First-principles data

* LuZr2C2N (#139): DFT-r2SCAN volume of the conventional unit cell (Z = 2) 157.4 Å³
* Ti5Si (#155): MACE-MPA-0 (machine-learned potential) volume of the conventional unit cell (hexagonal axes, Z = 3) 287.8 Å³, volume per atom 15.99 Å³
* Al4P2BiAs (#82): rSCAN volume of the conventional unit cell (Z = 2) 375.5 Å³, volume per atom 23.47 Å³
* In4Al2NSb3As2 (#6): DFT-r2SCAN volume of the conventional unit cell 323.7 Å³, number of formula units Z 1
* AlB3N2As2 (#160): DFT-PBEsol volume of the conventional unit cell (hexagonal axes) 262.8 Å³, number of formula units Z 3, volume per atom 10.95 Å³
* FeB-type HfB (Pnma): r2SCAN+rVV10 volume of the conventional unit cell 102.6 Å³, number of atoms in the cell 8
* AgZn4Ga2 (P1): DFT-r2SCAN volume of the conventional unit cell (14 atoms) 235.1 Å³
* C12H14Cl2N4Pd2 (#14): r2SCAN+rVV10 volume of the conventional unit cell 686.1 Å³, number of formula units Z 2
* Sc2MnZnC (P4/mmm): DFT-r2SCAN volume of the conventional unit cell 79.50 Å³, number of atoms in the cell 5, volume per atom 15.90 Å³
* Ba3AuGa (#69): DFT-r2SCAN volume of the conventional unit cell (Z = 8) 1448 Å³, volume per atom 36.21 Å³
* Cs2Sn2O3 (#166): DFT-r2SCAN volume of the conventional unit cell (hexagonal axes) 552.7 Å³, number of formula units Z 3
* osbornite (TiN): DFT-PBE volume of the conventional unit cell 76.94 Å³, number of formula units Z 4, volume per atom 9.617 Å³
* Re3S4Se2 (#156): rev-vdW-DF2 volume of the conventional unit cell (Z = 1) 168.4 Å³, volume per atom 18.71 Å³
* YScGa2N4 (P2/m): DFT (LDA) volume of the conventional unit cell (Z = 1) 86.46 Å³
* YSc6InN8 (C2/m): PET-OMat-S+D3(BJ) (machine-learned potential) volume of the conventional unit cell 378.7 Å³, number of formula units Z 2
* tetragonal LaC2 (#139): DFT-r2SCAN volume of the conventional unit cell (Z = 2) 102.7 Å³